Calculated properties

Crystal & Symmetry & Case & Method & Result \\
\hline
Mg$_2$ZnMoN$_4$ & #121 & (112)-oriented surface, N-terminated, with Mg$_2$ZnMo beneath, from the bulk band edges & HSE06 & CBM depth below vacuum 4.43 eV \\
Sr$_2$InSnN & #11 & - & r²SCAN+rVV10 & 5s-projected electron count per In site in the occupied bands 1.1; barycentre of the filled part of the In 5s band referenced to the Fermi energy -6.41 eV; 5p-projected electron count per In site in the occupied bands 1.9; barycentre of the filled part of the In 5p band referenced to the Fermi energy -3.35 eV; 5s-projected electron count per Sn site in the occupied bands 1.5; barycentre of the filled part of the Sn 5s band referenced to the Fermi energy -7.38 eV \\
TaRe$_3$ & #129 & - & SevenNet-0 (machine-learned potential) & lowest ω$_{opt}$(Γ) (< 0 if imaginary) 38.10 cm⁻¹ \\
ilmenite-type magnesium metagermanate & - & at 600 K & r2SCAN & lattice thermal conductivity κ$_L$ 7.7 W/m·K; monoisotopic lattice thermal conductivity 7.8 W/m·K; lattice thermal conductivity κ$_L$ for 100 nm grains 5.6 W/m·K; lattice component of thermal diffusivity 2.0 mm²/s; isochoric volumetric heat capacity 3.87 MJ/(m³ K); anharmonic phonon line width in % of frequency (heat-capacity-weighted average) 2.7 \\